DFT results

Q: What does r2SCAN+U give for HfGeVO6 (P4_2nm)?
A: The B/G is 1.95, the longitudinal sound velocity is 7.55 km/s, the S-wave velocity V_S is 4.17 km/s, the mean sound velocity v_m is 4.65 km/s, the Debye temperature is 631 K and the lower limit of lattice thermal conductivity is 1.8 W/(m K).

Task: estimate the r2SCAN+U result for MgAlCrO4 (Imma).
Answer: B/G 2.07, longitudinal sound velocity 8.91 km/s, S-wave velocity V_S 4.84 km/s, mean sound velocity v_m 5.40 km/s, Debye temperature 748 K and lower limit of lattice thermal conductivity 2.2 W/(m K)